Q: What does Boltzmann equation in the hybrid HSE06 give for Al2 Mo1 O6 [#136]?
A: The relative weight of the Wigner coherence term in κ_lat at 300 K (BTE with the HSE06 hybrid functional) is 8.55 %, the anisotropy factor κ_lat(max)/κ_lat(min) at T = 300 K from the BTE with the HSE06 hybrid functional is 1.22, the lattice thermal conductivity along the least conductive direction at 300 K (BTE, HSE06) is 8.50 W m-1 K-1, the mode-averaged phonon linewidth normalized by frequency at 300 K with the HSE06 hybrid functional is 2.6 % and the Tr(κph)/3 at 300 K at the HSE06 level is 9.77 W m-1 K-1.